First-principles data

compound	symmetry	method	bulk modulus [GPa]
orthorhombic SrV2O5	Pmmn	r2SCAN	71
orthorhombic K2ZnS2	Ibam	r2SCAN+rVV10	31